{"formula": "Cd6S5Se", "sg": "C2/m, monoclinic", "xc": "r2SCAN meta-GGA", "average Cd-site bond length (6 nearest neighbors) [Å]": 2.747}